trigonal KCu3S2 [P-3m1] / r2SCAN+rVV10 / total magnetic moment: 0.00 μB/formula unit
terbium iron garnet (Tb3Fe5O12) / rev-vdW-DF2 (remark: 4f moments left out) / magnetic moment: 5.0 μB/formula unit
orthorhombic PbLaO2Br [Cmcm] / r2SCAN / total spin moment per formula unit: 0.00 μB
Fe2AuNi4 [Imm2] / HSE06 (remark: another spin order may be lower) / total magnetic moment per formula unit: 9.39 μ_B
Co2HfGe [Fm-3m] / r2SCAN / magnetic moment per formula unit: 2.0 μB
tetragonal Mn3NiN [P-4m2] / AM05 / magnetic moment: 0.00 μB per formula unit
tetragonal La2Ru3Ge3 [P4/nmm] / r2SCAN / magnetic moment: 0.00 μB per formula unit
cubic BaAgTiSbO6 [F-43m] / r2SCAN / magnetic moment: 0.00 μB/formula unit